r²SCAN run on ordered Hf₀.₅Zr₀.₅O₂ [No. 88] finished: vibrational entropy at 50 K = 4.5 J/(mol K), vibrational entropy at 100 K = 15.3 J/(mol K), vibrational entropy at 200 K = 38.7 J/(mol K), vibrational entropy at 298 K = 59.1 J/(mol K), vibrational entropy at 600 K = 103.8 J/(mol K), vibrational entropy at 1000 K = 140.1 J/(mol K)
r²SCAN run on Pt₃NiLa₂Si₄ [No. 115] finished: distance to the convex hull = 0.0 meV atom⁻¹, cohesive energy of the solid = 5.92 eV/atom, electronic DOS g(EF) = 0.54 per eV per atom, γ_band = 12.6 mJ/(mol K²), density = 9.61 g/cm³, formation energy with SOC = -1.089 eV/atom
PET-OMat, harmonic, on a structure that the potential relaxed and DFT didn't run on CuLa₂SrO₅ [No. 12] finished: upper edge divided by lower edge of the lowest-frequency gap in the phonon spectrum computed with a machine-learning force field (1 without a gap) = 1, ZPE (MLIP) = 46.3 meV atom⁻¹, MLIP vibrational entropy S_vib at 298 K = 235.8 J/(mol K)
r²SCAN run on Ca3NF3 [Pm-3m] finished: vibrational entropy at 50 K = 7.0 J/(mol K), vibrational entropy at 100 K = 38.5 J/(mol K), vibrational entropy at 200 K = 110.6 J/(mol K), vibrational entropy at 298 K = 168.0 J/(mol K), vibrational entropy at 600 K = 281.4 J/(mol K), vibrational entropy at 1000 K = 368.2 J/(mol K)